Computed values

formula  space group  method  remark  result
SiSe  C2, no. 5  r2SCAN+rVV10  has imaginary modes  min. phonon freq. (imag. as negative) -22 cm⁻¹
Bi4Pd2Ni  C2/m, no. 12  r2SCAN meta-GGA  -  Fermi-level density of states 0.47 per eV per atom
ZnIrLa2  Amm2, no. 38  r2SCAN meta-GGA  -  wavelength of the dip in R(λ) 470 nm; dip reflectivity R_dip 47 %
W2B/GaN(10-10) stack  -  r2SCAN meta-GGA  -  interface energy per unit area 2.47 J m-2
C15H7FO2  P-1, no. 2  r2SCAN+rVV10  -  C11 17.5 GPa; C12 8.1 GPa; C13 8.6 GPa; C22 26.9 GPa; C23 8.6 GPa; C33 34.7 GPa
MoLaBO6  P2_1/c, no. 14  r2SCAN meta-GGA  -  electron band mass 6.30 m_e
NiCuLaP2  I-4m2, no. 119  DFT-LDA  -  electronic density of states near the Fermi level (within about 0.2 eV) 0.463 states/eV per atom
GaFe2CrN  C2/m, no. 12  r2SCAN meta-GGA  -  bulk modulus B 140 GPa
GeSCl2  Pnna, no. 52  r2SCAN with spin–orbit coupling  -  valence-band spin splitting Δ_v 0.00 meV; VB spin-splitting coefficient α 0.00 eV Å; spin splitting of the conduction band 0.00 meV; coefficient α of the linear-in-k spin splitting in the conduction band 0.00 eV Å
BaNa2  P6_3/mmc, no. 194  PET-OMAD-S (machine-learned potential)  -  bulk modulus B 7 GPa
Ru2SrBaO8  R-3, no. 148  HSE06 hybrid DFT  -  magnitude of the largest Ru magnetic moment within atomic spheres 0.83 Bohr magnetons; magnitude of the largest O magnetic moment within atomic spheres 0.23 Bohr magnetons
Zr6PdIn  Pm-3  HSE12  -  lowest ω_opt(Γ) (< 0 if imaginary) 92.83 cm⁻¹